First-principles data

RhPt (R-3m) by DFT-r2SCAN -> volume of the unit cell (hexagonal axes, 12 atoms) 174.5 Å³